crystal, symmetry, method, result
ordered CdS0.2Se0.2Te0.6, R3m, rev-vdW-DF2, conventional cell volume (hexagonal axes) 980.2 Å³; number of atoms in the cell 30
V2Cu3Ni3, Pmmm, PET-OMat-S (machine-learned potential), conventional cell volume 96.42 Å³; number of formula units Z 1
VCoPt6, P4/mmm, r2SCAN meta-GGA, conventional cell volume (8 atoms) 116.7 Å³
Sr2BiSbO2S3, P1, r2SCAN meta-GGA, conventional cell volume 202.0 Å³; number of formula units Z 1
Mg(VO)4(PO4)4, P1, r2SCAN+U, conventional cell volume 335.0 Å³; number of formula units Z 1
Mg2PbGeN4, Pmn21, GGA-PBEsol, conventional cell volume 212.9 Å³; number of atoms in the cell 16
Tl2LiInCl6, P-3m1, MACE-MPA-0 (machine-learned potential), conventional cell volume (10 atoms) 287.1 Å³
VWC, P31m, HSE06 hybrid DFT, conventional cell volume 102.9 Å³; number of atoms in the cell 9
Cs2Cu2SSe, Amm2, r2SCAN meta-GGA, conventional cell volume 423.6 Å³; number of formula units Z 2
Mn3CBi, Pm-3m, r2SCAN meta-GGA, conventional cell volume (Z = 1) 74.00 Å³
β-brass (CuZn), Pm-3m, r2SCAN meta-GGA, conventional cell volume (Z = 1) 25.00 Å³
SrSnO3, P63/mmc, GGA-PBEsol, conventional cell volume 149.6 Å³; number of formula units Z 2
HoInSn, Cmcm, r2SCAN+rVV10, conventional cell volume (Z = 4) 301.2 Å³
Mg4Ta2Pd3Ir3, P4/mmm, HSE12s, conventional cell volume (Z = 1) 184.6 Å³; volume per atom 15.38 Å³
NiRh4Zn2Sn, P4/mmm, r2SCAN meta-GGA, conventional cell volume 111.2 Å³; number of atoms in the cell 8
C18H22CuN4O8, P-1, r2SCAN+rVV10, conventional cell volume 453.2 Å³; number of formula units Z 1